RbSmO2 (R-3m), Zr on Sm's site, in the growth that favours it most
functional: r2SCAN with HSE06 band edges
remark: further charges may be stable
formation energy with Fermi level in mid gap: -0.79 eV

defect chalcopyrite HgAl2Se4 (I-4), Se on Hg's site, in the growth that favours it most
functional: r2SCAN with HSE06 band edges
formation energy with Fermi level in mid gap: 1.16 eV